r²SCAN+rVV10 gives monoclinic Tl4NpS4 in C2/m an energy above the hull (EAH) of 0.0 meV/atom, a cohesive energy per atom of 3.92 eV atom⁻¹, a ρ of 7.89 g/cm³ and a formation energy with SOC of -0.899 eV atom⁻¹. r2SCAN predicts that cubic sodium magnesium trifluoride has an energy above the hull (EAH) of 50 meV/atom, a cohesive energy per atom of 4.55 eV atom⁻¹ and a ρ of 2.95 g/cm³. Experiment gives NaMgF3 (neighborite, Pnma) a density of 3.03 g/cm³ (measured specific gravity). r²SCAN+rVV10 predicts that trigonal CsAgB2Br8 in P-3 has an energy above the hull (EAH) of 10 meV/atom, a cohesive energy per atom of 3.18 eV atom⁻¹ and a ρ of 4.47 g/cm³. r²SCAN+rVV10 predicts that orthorhombic Bi2TeSe2 in Immm has an energy above the hull (EAH) of 110 meV/atom, a cohesive energy per atom of 2.88 eV atom⁻¹, a ρ of 7.00 g/cm³ and a formation energy with SOC of -0.184 eV atom⁻¹. In the lab, Bi2TeSe2 (tetradymite structure, R-3m) shows a density of 7.94 g/cm³ (from X-ray cell). In the lab, Bi2TeSe2 (R-3m) shows a formation enthalpy of -128 kJ/mol.